cubic Cs2SiF6 in No. 225 by r2SCAN -> centre of gravity of the occupied Cs p-orbital PDOS -4.03 eV, F p-band minimum minus Cs p-band maximum -1.55 eV
trigonal Cs2HfF6 in No. 164 by r2SCAN -> centre of gravity of the occupied Cs p-orbital PDOS -3.83 eV